First-principles data

We ran DFT-r2SCAN on Al1 Bi1 Pd2 (#123) and found that its average Bader volume per Pd atom is 20.8 Å3, its average Bader volume per Al atom is 6.7 Å3 and its average Bader volume per Bi atom is 23.5 Å3. We ran r²SCAN+rVV10 shifted to the HSE06 gap on Ba1 Cs2 Se7 U2 (#139) and found that its n⊥c (λ = 589 nm) is 2.26 and its refractive index at 589 nm for light polarized along c is 3.42. When a (110)-oriented Mg2 Ti1 Zr1 surface (#99) (slab thickness = 4.2 Å) is calculated with WC, the WF is 3.5 eV. We ran r²SCAN+rVV10 on C₁₅HClF₁₀N₂O₂ (#36) and found that its Vzz at the H nucleus is 2.58 ×10²¹ V/m², its H quadrupolar asymmetry parameter ηQ is 0.02, its unsigned quadrupole coupling constant (QCC) of H is 0.178 MHz, its highest H NQR frequency is 0.134 MHz, its Vzz at the O nucleus is -14.8 ×10²¹ V/m² and its O quadrupolar asymmetry parameter ηQ is 0.02. When Ga1 Ge1 K1 O4 (#82) is calculated with DFT-HSE06 (remark: doubtful), the directionally averaged hole effective mass (harmonic mean) is 2.924 m₀. When Fe1 Ru1 Ta1 Zr1 (#99) is calculated with DFT-r2SCAN, the Vzz at the Zr nucleus is -1.69 ×10²¹ V/m², the Zr quadrupolar asymmetry parameter ηQ is 0.00, the unsigned quadrupole coupling constant (QCC) of Zr is 7.18 MHz, the highest Zr NQR frequency is 2.16 MHz, the Vzz at the Ta nucleus is 1.11 ×10²¹ V/m² and the Ta quadrupolar asymmetry parameter ηQ is 0.00. When Np1 Pu2 Rb3 S6 (#12) is calculated with r²SCAN+rVV10 shifted to the HSE06 gap, the computed E_onset − Eg is 0.33 eV, the photon energy hν at the 10 per micron onset of direct absorption is 2.09 eV and the ideal PCE at 0.5 μm absorber thickness (direct transitions only) is 19.9 %. We ran DFT-r2SCAN on Ba4MgGe2N6 (Fddd) and found that its hole mass along the b-axis is 1.5 m₀, its hole eff. mass (a direction) is 3.8 m₀ and its mh* (∥ c) is 7.8 m₀.